DFT results

According to DFT (r2SCAN), Pd7Te [#225] has a main component Vzz of the EFG tensor at Te of 0.00 ×10²¹ V/m².

According to PBEsol+DMFT, LiNi4Sb2 [R-3m] has a largest persistent d-electron local moment in the paramagnet of 0.111 μ_B, a largest instantaneous d-electron local moment of 0.994 μ_B and a QP mass enhancement of 1.483.

According to HSEsol, a (100)-oriented LaNi2SnP surface [#129] (4.3 Å film) (remark: doubtful) has a density of electronic states g(E) within roughly 0.2 eV on either side of the Fermi level of 0.550 states/eV per atom.

At the DFT-PBEsol level, the (10-10) surface of Mg4Pt2PdAu [R-3m] (6.5 Å film) shows a density of electronic states g(E) within roughly 0.2 eV on either side of the Fermi level of 0.318 states/eV per atom.

According to PBEsol+U, GdIr2Ga2 [#139] (+2% uniaxial strain along [001]) has a net magnetization of 1.45 μB/atom.

According to r2SCAN with HSE06 band edges, S on O's site in Y2OS2 [P21/c] has a (+2/0) charge transition level above the VBM of 0.71 eV and a (+2/0) charge transition level below the CBM of 2.87 eV.

At the DFT (r2SCAN) level, C54 TiGe2 [Fddd] (at 300 K) shows a cutoff frequency for 50% of the phonon heat transport of 76 1/cm and a cutoff frequency for 90% of the phonon heat transport of 176 1/cm.

At the r2SCAN+U level, MnSb2O6Te [#15] shows an electron density-of-states effective mass of 1.8 mₑ, a conduction-band effective DOS at 300 K of 6.2e+19 cm^-3, an energy distance to the next-lowest conduction band with the same spin orientation of 0.00 eV, a mh of 16 mₑ, a density of states effective mass of holes of 15 mₑ and a 300 K effective density of valence-band states NV of 1.5e+21 cm^-3.

At the DFT (HSE06) level, FeVO3 [#14] (start: HSE06) shows an Eg (HSE06 starting point for G₀W₀) of 1.55 eV.

At the DFT (r2SCAN) level, ScCu3Ge2 [#12] shows a reflectance at a wavelength of 450 nm of 52 %, a reflectance at a wavelength of 550 nm of 52 %, a reflectance at a wavelength of 633 nm of 56 % and a reflectance at a wavelength of 650 nm of 57 %.

According to r2SCAN+SOC, a (010)-oriented Ti4In surface [#71] (7.8 Å film) has a workfunction of 3.75 eV.

According to r2SCAN+rVV10, ML GaSe supported on Pb(100) has a rigid work of separation of 0.270 J m-2, an interlayer distance of 3.496 angstrom, a work function Φ of the contact of 3.930 eV and a vacuum level (VL) shift due to the added sheet of 0.052 eV.

At the r2SCAN+rVV10 level, Tl2NpBr2Cl4 [#12] shows a calculated direct gap Eg^dir of 1.77 eV and a calculated band gap in the presence of spin-orbit coupling of 1.59 eV.

At the optB88-vdW level, AsNS2F6 [#12] (at 1.5 GPa) shows a calculated energy band gap of 2.09 eV.

At the r2SCAN+rVV10 with HSE06 band edges level, the Va_Bi defect in BiIn2GaS6 [#11] shows a ZPL energy for electron capture by the -2 charge state of 1.57 eV, a lattice relaxation energy for electron capture by the -2 charge state of 0.79 eV, a mean energy of the phonons coupled to electron capture by a center of charge -2 of 23 meV, a Huang–Rhys factor (lower bound) for electron capture in the -2 charge state of 33.8, a classical barrier for nonradiative electron capture in the -2 charge state of 0.19 eV and an emission peak energy for radiative electron capture in charge state -2 of 0.78 eV.

At the r2SCAN+rVV10 level, a self-trapped electron in As2SO6 [P21212] shows a self-trapping energy of 1.25 eV, a trap level below the conduction band edge of 3.77 eV and an energy cost of the lattice distortion of 2.52 eV.

At the SevenNet-l3i5 (machine-learned potential) level, CrSn12 [#204] shows a lowest Γ-point phonon frequency excluding acoustic modes (imaginary reported as negative) of 31.63 1/cm.

At the hybrid DFT (HSE06) level, AgH4F5 [#88] shows a calculated direct gap Eg^dir of 5.13 eV, a calculated band gap in the presence of spin-orbit coupling of 4.99 eV and a calculated minimum vertical band gap in the presence of SOC of 4.99 eV.

At the DFT (r2SCAN) level, the Va_Sn^{×} defect in kesterite Cu2ZnSnS4 (Sn-rich) shows a formation energy of the unrelaxed defect of 4.16 eV.

According to DFT (r2SCAN), Pt6Zn5Ge [#71] has an ωp of 6.64 eV, a vF,rms of 9.56 ×10⁵ m/s, a ρλ of 11.2 ×10⁻¹⁶ Ω m², a lowest Drude plasma frequency of 5.30 eV, a maximum plasma frequency of 7.59 eV and a resistivity–mean free path product along the best axis of 8.23 ×10⁻¹⁶ Ω m².

According to r2SCAN+D3(BJ)-ATM, MgAgCl3 [#148] has a static dielectric constant ε0 of 7.8.

According to DFT (r2SCAN), HfFeB4 [#55] has a N(EF) of 0.25 per eV per atom.

At the HSE06 + spin-orbit coupling level, p-type conduction in BaCa(BO3)F [#8] shows a 600 K Seebeck coefficient when doped to 1e+18 carriers per cubic centimeter of 717 μV K⁻¹, a 600 K Seebeck coefficient when doped to 1e+19 carriers per cubic centimeter of 519 μV K⁻¹, a 600 K Seebeck coefficient when doped to 1e+20 carriers per cubic centimeter of 320 μV K⁻¹ and a 600 K Seebeck coefficient when doped to 1e+21 carriers per cubic centimeter of 116 μV K⁻¹.

According to r2SCAN+U, Cs2CuPdO4 [#38] has a volume per atom of 23.0 Å³ per atom.